orthorhombic YPS (space group Pnma, no. 62), S-site Cl (Cl_S), multiplicity 4, Wyckoff letter c, fractional position 0.49, 0.25, 0.69 | r2SCAN with HSE06 band edges | donor level (+1/0) above Ev 0.89 eV | donor level (+1/0) below Ec 0.02 eV
MgZn2Te3 (space group Cc), Te vacancy, site 4a at 0.37 0.24 0.63 | DFT-HSE06 (remark: further charges may be stable) | transition level (+2/0) above Ev 1.25 eV | transition level (+2/0) below Ec 1.34 eV
MgZrN2 (space group I41/amd), interstitial Mg | r2SCAN with HSE06 band edges (remark: further charges may be stable) | double donor level (+2/+1) above Ev 1.59 eV | double donor level (+2/+1) below Ec 0.01 eV | donor level (+1/0) above Ev 1.59 eV | donor level (+1/0) below Ec 0.00 eV
tetragonal HgP2 (space group P4_32_12, no. 96), P-site Ge (Ge_P), 8b site (0.19, 0.71, 0.43) | DFT-HSE06 (remark: further charges may be stable) | acceptor level (0/-1) above Ev 0.40 eV | acceptor level (0/-1) below Ec 1.42 eV
half-Heusler ZrNiSn (space group F-43m), interstitial H | r2SCAN with HSE06 band edges | donor level (+1/0) above Ev 0.57 eV | donor level (+1/0) below Ec 0.01 eV
monoclinic C17H17NO4Zn (space group C2, no. 5), N vacancy (V_N) | DFT-HSE06 | donor level (+1/0) above Ev 0.74 eV | donor level (+1/0) below Ec 4.41 eV | acceptor level (0/-1) above Ev 3.68 eV | acceptor level (0/-1) below Ec 1.47 eV
wurtzite GaN (space group P63mc), Be on Ga's site next to P on N's site | DFT-r2SCAN (remark: Be_Ga–P_N can rearrange into a lower defect) | donor level (+1/0) above Ev 0.07 eV | acceptor level (0/-1) above Ev 0.72 eV
beta-gallium oxide (space group C2/m, no. 12), O-site C neighboring Ga-site Fe (C_O–Fe_Ga) | DFT-r2SCAN | transition level (+3/+1) above Ev 1.21 eV | donor level (+1/0) above Ev 1.55 eV | acceptor level (0/-1) above Ev 2.71 eV | double acceptor level (-1/-2) above Ev 3.47 eV
trigonal BiGaTeO6 (space group P312, no. 149), Te-site Sb (Sb_Te) | r2SCAN with HSE06 band edges | acceptor level (0/-1) above Ev 0.01 eV | acceptor level (0/-1) below Ec 3.57 eV
ZB indium arsenide, In-site Li (Li_In) | DD-RSH-CAM (remark: further charges may be stable) | acceptor level (0/-1) above Ev 0.02 eV | acceptor level (0/-1) below Ec 0.45 eV | double acceptor level (-1/-2) above Ev 0.09 eV | double acceptor level (-1/-2) below Ec 0.38 eV
orthorhombic CaTiO3 (space group Pnma), interstitial H | DD-RSH-CAM (remark: By its imaginary polar vibration the perfect crystal would distort at 0 K, and these numbers are for the undistorted form) | donor level (+1/0) above Ev 4.94 eV | donor level (+1/0) below Ec 0.00 eV
melt-quenched amorphous Y40O60, Y-site Al (Al_Y), site-averaged | DFT-HSE06 (remark: this method failed its lab check; a learned potential made the glass; the carrier often lies away from the defect) | donor level (+1/0) above Ev 0.91 eV | donor level (+1/0) below Ec 4.29 eV | acceptor level (0/-1) above Ev 4.80 eV | acceptor level (0/-1) below Ec 0.39 eV